Simulation summary

## Al₂Cu₄ZnZr in #123
MACE-MPA-0 (machine-learned potential) results
volume of the conventional unit cell (Z = 1): 115.3 Å³

## ordered Cd₀.₅Hg₀.₅Te in #160
Stillinger-Weber (force field) results
volume of the conventional unit cell (hexagonal axes): 812.2 Å³
number of atoms in the cell: 24

## KBaHg6 in Amm2
r2SCAN results
volume of the conventional unit cell: 1442 Å³
number of formula units Z: 6

## BaGa₂GeMn in #123
AM05 results
volume of the conventional unit cell: 101.3 Å³
number of atoms in the cell: 5
volume per atom: 20.26 Å³

## ordered Si₀.₅Ge₀.₅O₂ in #20
MACE-MPA-0 (machine-learned potential) results
volume of the conventional unit cell (24 atoms): 376.2 Å³
volume per atom: 15.67 Å³

## silver vanadium trioxide in #167
CHGNet 0.3.0 (machine-learned potential) results
volume of the conventional unit cell (hexagonal axes): 326.7 Å³
number of atoms in the cell: 30

## AlN₆Ta₃ in #62
r2SCAN results
volume of the conventional unit cell: 462.0 Å³
number of atoms in the cell: 40

## molybdenum tetraboride in #166
r2SCAN results
volume of the conventional unit cell (hexagonal axes, Z = 3): 123.9 Å³

## AgZn₂Zr in #63
r2SCAN results
volume of the conventional unit cell: 272.0 Å³
number of atoms in the cell: 16

## CuHf₃Zn₂ in #123
r2SCAN results
volume of the conventional unit cell (Z = 1): 104.0 Å³

## Al₃C₃Sc in #194
r2SCAN results
volume of the conventional unit cell: 162.1 Å³
number of formula units Z: 2

## NTa₂Ti in #129
SCAN+rVV10 results
volume of the conventional unit cell (8 atoms): 110.8 Å³

## HfN₄Sc₃ in #221
PBEsol results
volume of the conventional unit cell (Z = 1): 89.12 Å³

## Be₃CuNa₂P₃ in #160
PBEsol results
volume of the conventional unit cell (hexagonal axes): 422.6 Å³
number of atoms in the cell: 27

## Pb4STe3 in R3m
PET-OMat-S (machine-learned potential) results
remark: doubtful: it relaxed to a cell whose proportions differ from the given one's by over 8%
volume of the conventional unit cell (hexagonal axes, 24 atoms): 1044 Å³

## Heusler Fe₂SnTi
CHGNet 0.3.0 (machine-learned potential) results
volume of the conventional unit cell (16 atoms): 221.1 Å³